According to DFT-r2SCAN, Mg3Cu5 (P4/mmm) has an unscreened Drude plasma frequency ħω_p of 7.99 eV, a lowest plasmon energy ħω_pl of 12.85 eV, a −Re(ε)/Im(ε) at a wavelength of 633 nm of 2.0, a percentage of solar radiation absorbed by an opaque slab of 19 %, a light transmittance τ<sub>v</sub> of a 10 nm layer of 38 % and a hyperbolic bandwidth of 0.00 eV.